{"compound": "Sc3Ni2Si3", "space_group": "Cmcm", "method": "DFT-r2SCAN", "√⟨u²⟩ per Cartesian component for Sc at 298 K [Å]": 0.073, "√⟨u²⟩ per Cartesian component for Ni at 298 K [Å]": 0.079, "√⟨u²⟩ per Cartesian component for Si at 298 K [Å]": 0.073}
{"compound": "TiMoFe", "space_group": "Imma", "system": "using the ScMoFe cell parameters", "method": "DFT-PBEsol", "mean distance to the closest neighbouring atom [Å]": 2.653, "⟨dNN⟩ (Ti site, 16-fold coordination) [Å]": 3.010}
{"compound": "Mn3TeO8", "space_group": "Cmc21", "method": "r2SCAN+U", "shortest Mn–O bond length [Å]": 1.88, "shortest Te–O bond length [Å]": 1.91}
{"compound": "FrFeS2", "space_group": "C2/c", "method": "r2SCAN+rVV10", "mean Fr Bader volume [Å³]": 41.9, "mean Fe Bader volume [Å³]": 11.5, "mean S Bader volume [Å³]": 33.1}
{"compound": "Ca2PdAu3In2", "space_group": "P3m1", "method": "MACE-MPA-0 (machine-learned potential)", "bulk modulus K [GPa]": 60}
{"compound": "K3Re2NCl10", "space_group": "I4/mmm", "method": "r2SCAN+rVV10", "main component Vzz of the EFG tensor at Re [×10²¹ V/m²]": -21.2, "EFG asymmetry parameter η at the Re site": 0.00, "unsigned quadrupole coupling constant (QCC) of Re [MHz]": 997, "highest ν_NQR(Re) [MHz]": 299, "main component Vzz of the EFG tensor at N [×10²¹ V/m²]": -5.45, "EFG asymmetry parameter η at the N site": 0.00}
{"compound": "Imma Ca3GeO(100) on P212121 Ag2GeO3(001)", "method": "r2SCAN+rVV10", "ideal work of separation [J/m2]": 3.45, "shortest film–substrate distance [Å]": 2.18, "interfacial dipole energy [eV]": -3.45}
{"compound": "C18H14N2O2", "space_group": "P-1", "method": "r2SCAN+rVV10", "2p-projected electron count per C site in the occupied bands": 2.7, "C 2p-band center vs. VBM (occupied states) [eV]": -5.46, "1s-projected electron count per H site in the occupied bands": 0.7, "H 1s-band center vs. VBM (occupied states) [eV]": -6.55, "2p-projected electron count per O site in the occupied bands": 4.4, "O 2p-band center vs. VBM (occupied states) [eV]": -4.52}
{"compound": "MgHg3Te4", "space_group": "P-43m", "method": "r2SCANh", "computed Eg [eV]": 0.81}
{"compound": "AgGaSeS", "space_group": "I212121", "system": "vacancy on the Se sublattice (VSe)", "method": "r2SCAN with HSE06 band edges", "N_unpaired (q = +2)": 0.00, "N_unpaired (q = 0)": 0.00, "N_unpaired (q = -1)": 1, "N_unpaired (q = -2)": 0.00}
{"compound": "ZnSiF6", "space_group": "P-31c", "method": "DFT-r2SCAN", "bulk modulus K [GPa]": 51}
{"compound": "Sr2AgRuO6", "space_group": "R3", "method": "DFT-r2SCAN", "mean net atomic charge of Ag from Bader analysis [e]": 1.05, "mean net atomic charge of Sr from Bader analysis [e]": 1.64, "mean net atomic charge of Ru from Bader analysis [e]": 2.18, "mean net atomic charge of O from Bader analysis [e]": -1.08}